K2SrMgP2 [P-4m2] / PBEsol / single-crystal elastic constant C33: 45.68 GPa / single-crystal elastic constant C44: 8.47 GPa / νH: 0.288 / longitudinal sound velocity vl (polycrystalline): 4.332 km/s / transverse acoustic velocity vT in polycrystalline form: 2.365 km/s / θD from the mean sound velocity: 254.5 K
Li4ZrTiO6 [C2] / r2SCAN / E_above_hull: 22 meV atom⁻¹ / cohesive energy per atom: 5.70 eV per atom / crystal density: 3.80 g/cm3
Hf2SnS5Se [P3m1], ε_biax = -1.5% in the (0001) plane / PET-OMat-S+D3(BJ) (machine-learned potential) / E_strained − E_unstrained: 5.132 meV atom⁻¹ / average in-plane stress (tensile positive): -2.468 GPa
C10H10Cl5FeN2 [Ama2] / r²SCAN+rVV10 / nearest-neighbour bond length d(N–H): 1.03 angstrom / nearest-neighbour bond length d(H–C): 1.08 angstrom / minimum C–C interatomic distance: 1.38 angstrom / nearest-neighbour bond length d(Fe–Cl): 2.24 angstrom / nearest-neighbour bond length d(H–Cl): 2.39 angstrom